Computed values

Hf4In5Al2 (P2/m, #10) was studied in DFT-r2SCAN, where its 5d-projected electron count per Hf site in the occupied bands equals 3.2, its occupied Hf 5d band center relative to the Fermi level equals -2.25 eV, its 5s-projected electron count per In site in the occupied bands equals 1.0, its occupied In 5s band center relative to the Fermi level equals -6.36 eV, its 5p-projected electron count per In site in the occupied bands equals 2.2 and its occupied In 5p band center relative to the Fermi level equals -3.45 eV.
MoMnPt2 (P4/mmm, #123) was studied in DFT-r2SCAN, where its 4d-projected electron count per Mo site in the occupied bands equals 5.2, its occupied Mo 4d band center relative to the Fermi level equals -2.96 eV, its 3d-projected electron count per Mn site in the occupied bands equals 5.5, its occupied Mn 3d band center relative to the Fermi level equals -3.44 eV, its 5d-projected electron count per Pt site in the occupied bands equals 8.9 and its occupied Pt 5d band center relative to the Fermi level equals -4.16 eV.
Y3Ni2Sn2 (Immm) was studied in DFT-r2SCAN, where its 4d-projected electron count per Y site in the occupied bands equals 2.0, its occupied Y 4d band center relative to the Fermi level equals -1.94 eV, its 3d-projected electron count per Ni site in the occupied bands equals 8.8, its occupied Ni 3d band center relative to the Fermi level equals -1.93 eV, its 5s-projected electron count per Sn site in the occupied bands equals 1.3 and its occupied Sn 5s band center relative to the Fermi level equals -7.70 eV.
Y2Cu2Sn (P4/mbm, #127) was studied in DFT-r2SCAN, where its 4d-projected electron count per Y site in the occupied bands equals 2.2, its occupied Y 4d band center relative to the Fermi level equals -2.18 eV, its 3d-projected electron count per Cu site in the occupied bands equals 9.7, its occupied Cu 3d band center relative to the Fermi level equals -3.39 eV, its 5s-projected electron count per Sn site in the occupied bands equals 1.4 and its occupied Sn 5s band center relative to the Fermi level equals -7.71 eV.